DFT results

Ba2LaAu6 (space group P6/mmm, no. 191)
functional: DFT (r2SCAN)
modulus of rigidity: 16.1 GPa
modulus of elasticity: 44.4 GPa
Poisson ratio (ν): 0.38
density: 11 g cm⁻³
inverse volume compressibility: 54.3 GPa
universal anisotropy index A^U: 0.87

La4Al3Sn (space group Pmm2, no. 25)
functional: DFT (r2SCAN)
n(La 5d) per atom summed over filled states: 2.1
EF-referenced center of mass of the occupied La 5d partial DOS: -1.30 eV
n(La 4f) per atom summed over filled states: 0.1
EF-referenced center of mass of the occupied La 4f partial DOS: -1.00 eV
n(Al 3p) per atom summed over filled states: 2.2
EF-referenced center of mass of the occupied Al 3p partial DOS: -1.42 eV

LiMg2RuH7 (space group P6_3/mmc, no. 194), (10-11)-oriented surface, outermost layer H (out of MgH2), subsurface MgH (out of MgH2), Li (out of LiMgH3) and 2 H and, on the other side, outermost layer MgH3 (out of LiMgH3), subsurface H (out of MgH2), Ru, MgH (out of MgH2) and LiMgH3
functional: DFT (r2SCAN)
average surface energy: 0.68 J/m^2
height of occupied surface states above the valence-band maximum (VBM): 0.34 eV
average of the principal surface stresses (mean of both faces, tension positive): 0.5 N/m

ZnBeSe2 (space group Cm), at 600 K
functional: DFT (r2SCAN)
frequency at which the normalised accumulated lattice thermal conductivity reaches 50%: 51 cm^-1
frequency at which the normalised accumulated lattice thermal conductivity reaches 90%: 129 cm^-1

cubic antiperovskite Mg3SbN
functional: DFT (r2SCAN)
elastic stiffness constant C11: 158 GPa
elastic stiffness constant C12: 50.1 GPa
elastic stiffness constant C44: 80.0 GPa

InTiS2 (space group R-3m, no. 166)
functional: DFT (r2SCAN)
In-5s N(EF) per eV per In atom: 0.14
In-5p N(EF) per eV per In atom: 0.35
Ti-3d N(EF) per eV per Ti atom: 1.32
S-3p N(EF) per eV per S atom: 0.10

La2Pt6P3 (space group I41/amd)
functional: DFT (r2SCAN)
calculated band gap with SOC: 0.00 eV

RbTiO(PO4) (space group Pna2_1, no. 33), C-on-O substitution (CO), site 4a at 0.11 0.81 0.53
functional: DD-RSH-CAM
transition level (4+/+) above Ev: 4.18 eV
transition level (4+/+) below Ec: 2.76 eV